Ag$_3$Sn (Imm2, orthorhombic)
functional: MACE-MPA-0 (machine-learned potential)
volume of the unit cell (Z = 2): 157.9 Å³

Ca$_3$Rh$_2$Ge$_2$ (Pbcm, orthorhombic)
functional: r²SCAN
conventional cell volume: 600.9 Å³
number of atoms in the cell: 28
volume per atom: 21.46 Å³

ZnSiO$_3$ (R3c, rhombohedral)
functional: rigid-ion Morse (force field)
volume of the conventional unit cell (hexagonal axes): 265.5 Å³
number of formula units Z: 6

Zn2ZrTiN4 (P3m1)
functional: GGA-PBEsol
cell volume V: 90.24 Å³
number of atoms in the cell: 8
volume per atom: 11.28 Å³

NaYSeTe (R3m, rhombohedral)
functional: revPBE0
unit cell volume (hexagonal axes): 350.2 Å³
number of formula units Z: 3
volume per atom: 29.18 Å³

Ag8SnSe6 (Pmn21)
functional: r²SCAN
conventional cell volume (Z = 2): 697.0 Å³
volume per atom: 23.23 Å³

BaAg$_3$Ge (I4mm, tetragonal)
functional: HISS
unit cell volume (Z = 2): 243.6 Å³

Mg$_2$Zn$_3$Ga$_3$ (Pmmm, orthorhombic)
functional: r²SCAN
unit cell volume: 132.6 Å³
number of formula units Z: 1

(NH$_4$)$_2$C$_2$O$_4$·H$_2$O (Pba2, orthorhombic)
functional: r2SCAN+rVV10
unit cell volume: 304.8 Å³
number of atoms in the cell: 38

Ir$_8$Si$_5$ (Pm$\bar{3}$m, cubic)
functional: r²SCAN
unit cell volume: 183.6 Å³
number of atoms in the cell: 13

CuAu-ordered CuAlSe$_2$ (P$\bar{4}$m2, tetragonal)
functional: rMS-RPBEl
cell volume: 87.83 Å³
number of atoms in the cell: 4

Ga$_{12}$Al$_{11}$ReN$_{24}$ (R3, rhombohedral)
functional: r²SCAN
conventional cell volume (hexagonal axes): 1584 Å³
number of formula units Z: 3

BaAl$_2$O$_4$ (P2$_1$2$_1$2$_1$, orthorhombic)
functional: r²SCAN
volume of the unit cell (28 atoms): 416.9 Å³
volume per atom: 14.89 Å³

LiZnSi (P$\bar{6}$m2, hexagonal)
functional: r²SCAN
cell volume V: 45.57 Å³
number of formula units Z: 1

Ti$_2$CCl$_2$ (P$\bar{3}$m1, trigonal)
functional: vdW-DF3-opt2
unit-cell volume: 76.30 Å³
number of atoms in the cell: 5

Cr$_2$Ni$_5$Pt (I4/mmm, tetragonal)
functional: MACE-MPA-0 (machine-learned potential)
cell volume V (Z = 2): 192.8 Å³